Calculated properties

According to r²SCAN+rVV10, P3121 BaZnO2(0001) on Pn-3m Cu2O(111) has a work of separation of 1.66 J/m², a shortest distance across of 1.83 Å and an interface dipole of -0.989 eV.
At the r²SCAN level, orthorhombic Gd2MgThO6 (#36) shows a density of 7.76 g/cm³ and a cohesive energy of 6.90 eV/atom.
According to SevenNet-0 (machine-learned potential), orthorhombic HfTi5Ga6 (#71) has a shear modulus (Hill average) of 18.99 GPa, a Young's modulus (Hill average) of 54.08 GPa, a Poisson's ratio (Hill average) of 0.424, a longitudinal speed of sound in a polycrystal of 4.482 km/s, a transverse speed of sound in a polycrystal of 1.628 km/s and an elastic Debye temperature of 217.8 K.
According to r²SCAN, orthorhombic KPdNp2S4 (#63) has a site moments (Pd) of -0.18 μB and a site moments (Np) of 3.39 μB.